{"formula": "Ta4W5", "sg": "P-3m1", "xc": "r2SCAN", "remark": "metallic, and in good metals electrons carry most of the heat", "κe (Wiedemann–Franz, 300 K) [W m⁻¹ K⁻¹]": 110, "bulk/shear modulus ratio": 2.95, "longitudinal wave speed cL [km s⁻¹]": 4.60, "shear wave velocity [km s⁻¹]": 2.22, "average sound velocity [km s⁻¹]": 2.50, "T_Debye [K]": 291, "κL,min [W m⁻¹ K⁻¹]": 0.77}
{"formula": "Ni₄HfAs₂", "sg": "P4₂/mnm", "xc": "r2SCAN", "remark": "metallic, and in good metals electrons carry most of the heat", "κe (Wiedemann–Franz, 300 K) [W m⁻¹ K⁻¹]": 15, "bulk/shear modulus ratio": 2.96, "longitudinal wave speed cL [km s⁻¹]": 5.20, "shear wave velocity [km s⁻¹]": 2.51, "average sound velocity [km s⁻¹]": 2.82, "T_Debye [K]": 357, "κL,min [W m⁻¹ K⁻¹]": 1.0}
{"formula": "ScSe", "sg": "P6₃/mmc", "xc": "r2SCAN", "remark": "metallic, and in good metals electrons carry most of the heat", "κe (Wiedemann–Franz, 300 K) [W m⁻¹ K⁻¹]": 11, "bulk/shear modulus ratio": 1.82, "longitudinal wave speed cL [km s⁻¹]": 5.54, "shear wave velocity [km s⁻¹]": 3.12, "average sound velocity [km s⁻¹]": 3.47, "T_Debye [K]": 378, "κL,min [W m⁻¹ K⁻¹]": 0.88}
{"formula": "orthorhombic Fe₃B", "sg": "Pnma", "xc": "r2SCAN", "remark": "metallic, and in good metals electrons carry most of the heat", "κe at 300 K (Wiedemann–Franz, PBEsol) [W m⁻¹ K⁻¹]": 7.5, "bulk/shear modulus ratio": 2.00, "longitudinal wave speed cL [km s⁻¹]": 6.91, "shear wave velocity [km s⁻¹]": 3.79, "average sound velocity [km s⁻¹]": 4.22, "T_Debye [K]": 585, "κL,min [W m⁻¹ K⁻¹]": 1.7}